| Compound | Symmetry | Functional | Remark | Result |
|---|---|---|---|---|
| KBrCl$_{2}$ | R$\bar{3}$m, No. 166 | LDA | - | volume of the unit cell (hexagonal axes) 443.3 Å³; number of formula units Z 3; volume per atom 36.94 Å³ |
| Pb$_{5}$Se$_{2}$Te$_{3}$ | C2/m, No. 12 | GFN1-xTB (tight binding) | - | unit cell volume 567.7 Å³; number of atoms in the cell 20; volume per atom 28.39 Å³ |
| YRh$_{2}$GaBC | Fmm2, No. 42 | r2SCAN | - | volume of the conventional unit cell 348.1 Å³; number of atoms in the cell 24 |
| Sc$_{2}$TiMn$_{3}$Si$_{3}$ | Amm2, No. 38 | r2SCAN | - | cell volume V (18 atoms) 282.8 Å³ |
| CuMoF$_{6}$ | R$\bar{3}$, No. 148 | PET-OMat-S (machine-learned potential) | - | conventional cell volume (hexagonal axes, Z = 3) 333.1 Å³ |
| Cu$_{6}$ZnGe | P4/mmm, No. 123 | r2SCAN+rVV10 | - | volume of the conventional unit cell 95.76 Å³; number of atoms in the cell 8; volume per atom 11.97 Å³ |
| ZrTe$_{5}$ | Cmcm, No. 63 | r2SCAN+D3(BJ) | - | unit cell volume 809.9 Å³; number of atoms in the cell 24 |
| ScInS$_{2}$ | R$\bar{3}$m, No. 166 | HSE06 | - | unit cell volume (hexagonal axes) 273.0 Å³; number of formula units Z 3 |
| Sr$_{2}$CaIrO$_{6}$ | P2$_{1}$/c, No. 14 | MACE-MPA-0 (machine-learned potential) | not the ground state | conventional cell volume 284.6 Å³; number of formula units Z 2; volume per atom 14.23 Å³ |
| rock-salt InSb | - | r2SCAN+SOC | - | unit cell volume 226.2 Å³; number of formula units Z 4 |
| FeCoMnNi | P2/m, No. 10 | SevenNet-l3i5 (machine-learned potential) | not the ground state | unit cell volume (Z = 1) 44.47 Å³; volume per atom 11.12 Å³ |
| HgCr2S4 | Fd-3m | r2SCAN | - | unit cell volume (Z = 8) 1091 Å³ |